First-principles data

Cd3 Mg1 O1 in Pm-3m by r2SCAN+rVV10 → volume of the unit cell 98.59 Å³, number of formula units Z 1, volume per atom 19.72 Å³
F7 Fe2 in Imma by GGA-PBE → cell volume V 576.7 Å³, number of atoms in the cell 36
Ge3 Ni8 Si5 in Cm by GGA-PBEsol → volume of the unit cell 393.9 Å³, number of formula units Z 2
Cu1 Ir2 K1 O6 in P-31m by r²SCAN → unit cell volume (10 atoms) 152.1 Å³
zinc-blende cadmium monoxide by GGA-PBEsol → volume of the unit cell 129.0 Å³, number of formula units Z 4
Co3Cu5 in P4/mmm by EAM (force field) → volume of the unit cell 92.47 Å³, number of atoms in the cell 8
Cd4 I5 Sb1 in Cm by r²SCAN → unit cell volume (Z = 2) 850.0 Å³
RbCa2BO3Br2 in R32 by LDA → unit-cell volume (hexagonal axes, Z = 3) 750.3 Å³
Al2 Ca2 Cd3 Ga2 Zn1 in C2 by GGA-PBEsol → unit cell volume 418.8 Å³, number of formula units Z 2
C3 Ta1 Zr2 in P-3m1 by r²SCAN → conventional cell volume (Z = 1) 74.14 Å³, volume per atom 12.36 Å³
Nb2 O6 Sr1 Ti2 in P4/mmm by r²SCAN → cell volume 134.3 Å³, number of formula units Z 1, volume per atom 12.21 Å³
ZnHPO4·H2O in P-1 by r2SCAN+rVV10 → conventional cell volume 188.0 Å³, number of atoms in the cell 20, volume per atom 9.400 Å³
Cu1 K1 La1 O6 W1 in P21/m by HSE06 → unit-cell volume (Z = 2) 268.4 Å³
Ag1 Zr1 in Cmcm by r²SCAN → volume of the unit cell 159.3 Å³, number of formula units Z 4, volume per atom 19.91 Å³
Na2BeSnP2 in P3m1 by SevenNet-l3i5 (machine-learned potential) → unit-cell volume 126.7 Å³, number of atoms in the cell 6
La4 Pd15 Y1 in P4/mmm by r²SCAN → unit cell volume (20 atoms) 365.2 Å³
In1 Li1 O4 Sn1 in Imma by r²SCAN → unit-cell volume 356.4 Å³, number of formula units Z 4, volume per atom 12.73 Å³
Fe7 Ni9 in I4/mmm by SevenNet-0 (machine-learned potential) (remark: not the ground state; doubtful: it relaxed to a cell whose proportions differ from the given one's by over 8%) → volume of the unit cell (Z = 2) 359.2 Å³
Ag1 F7 Ir1 in C2/m by r²SCAN → volume of the unit cell (36 atoms) 660.6 Å³, volume per atom 18.35 Å³
Sm3InN in Pm-3m by r²SCAN → unit-cell volume (5 atoms) 120.2 Å³, volume per atom 24.05 Å³
Fe3RuS8 in P2/m by r2SCAN+rVV10 → unit cell volume (Z = 1) 166.7 Å³, volume per atom 13.89 Å³
La6CoO12 in R-3 by HSE06 → unit cell volume (hexagonal axes, 57 atoms) 888.3 Å³
Ge1 Si1 Zr1 in C2/c by GGA-PBEsol → unit-cell volume 203.1 Å³, number of atoms in the cell 12, volume per atom 16.92 Å³
Ag1 Au3 Ni2 Pd4 in C2/m by r2SCAN+rVV10 → volume of the conventional unit cell 597.2 Å³, number of atoms in the cell 40
Au2MoO4(CO2) in I-4c2 by r2SCAN+rVV10 → cell volume (40 atoms) 636.0 Å³
Cs6 F5 H1 in C2/m by r2SCAN+rVV10 → volume of the conventional unit cell 645.1 Å³, number of formula units Z 2
Nb3 Ru1 in Fm-3m by r²SCAN → volume of the unit cell (Z = 4) 266.0 Å³
Cs1 Cu1 Te4 Y2 in Cmcm by r²SCAN → volume of the unit cell 1070 Å³, number of formula units Z 4, volume per atom 33.45 Å³
Co2 Gd1 Ge1 in Pnma by PBE+U → volume of the unit cell 259.7 Å³, number of atoms in the cell 16
TlBaCaY(C2O4)4·8H2O in I-4 by r2SCAN+rVV10 → cell volume V 1167 Å³, number of atoms in the cell 104
Ag1 La1 Mg5 in P4/mmm by r2SCAN+SOC → unit cell volume (Z = 1) 178.9 Å³, volume per atom 25.56 Å³
Cd1 Mg1 S2 in P3m1 by CHGNet 0.3.0 (machine-learned potential) → unit-cell volume 98.93 Å³, number of formula units Z 1